Task: estimate the r2SCAN result for monoclinic ThCN (space group C2/m).
Answer: hole Frohlich coupling 1.73, hole polaron binding 109 meV, hole polaron mass 1.6 m_e and mean longitudinal polar phonon 63 meV

Q: What does r2SCAN give for trigonal Ag2CaSrP2 (space group P-3m1)?
A: The hole Frohlich coupling is 0.522, the hole polaron binding is 13 meV, the hole polaron mass is 0.19 m_e and the mean longitudinal polar phonon is 25 meV.

Q: What does r2SCAN+rVV10 and r2SCAN give for orthorhombic Sr5P4 (space group Cmce)?
A: The hole Frohlich coupling is 1.72, the hole polaron binding is 51 meV, the hole polaron mass is 1.3 m_e and the mean longitudinal polar phonon is 28 meV.

Q: What does r2SCAN give for Zn2Sc2O5 (space group R3m)?
A: The hole Frohlich coupling is 3.31, the hole polaron binding is 246 meV, the hole polaron mass is 4.2 m_e and the mean longitudinal polar phonon is 71 meV.

Q: What does r2SCAN+rVV10 and r2SCAN give for GaSeS (space group P1)?
A: The hole Frohlich coupling is 1.59, the hole polaron binding is 51 meV, the hole polaron mass is 2.8 m_e and the mean longitudinal polar phonon is 30 meV.

Task: estimate the r2SCAN result for CaCu2O4 (space group Pmna).
Answer: hole Frohlich coupling 1.78, hole polaron binding 92 meV and mean longitudinal polar phonon 50 meV

Task: estimate the r2SCAN+rVV10 and r2SCAN result for monoclinic Sn2InBi3Se8 (space group C2/m).
Answer: hole Frohlich coupling 0.916, hole polaron binding 18 meV, hole polaron mass 0.62 m_e and mean longitudinal polar phonon 19 meV

Task: estimate the r2SCAN+rVV10 and r2SCAN result for cubic Sr2P7I (space group P213).
Answer: hole Frohlich coupling 2.95, hole polaron binding 50 meV and mean longitudinal polar phonon 16 meV

Q: What does r2SCAN give for orthorhombic AlBiO3 (space group Pmc21)?
A: The hole Frohlich coupling is 2.34, the hole polaron binding is 140 meV, the hole polaron mass is 1.2 m_e and the mean longitudinal polar phonon is 58 meV.

Q: What does r2SCAN give for Ho(TeO3)Cl (space group Pnma)?
A: The hole Frohlich coupling is 9.07 and the mean longitudinal polar phonon is 39 meV.

Task: estimate the r2SCAN+rVV10 and r2SCAN result for rhombohedral MgCaP2Se6 (space group R3).
Answer: hole Frohlich coupling 1.18, hole polaron binding 40 meV and mean longitudinal polar phonon 33 meV

Task: estimate the r2SCAN result for rhombohedral magnesium hafnate (MgHfO3) (space group R3c).
Answer: hole Frohlich coupling 4.99, hole polaron binding 433 meV, hole polaron mass 15 m_e and mean longitudinal polar phonon 81 meV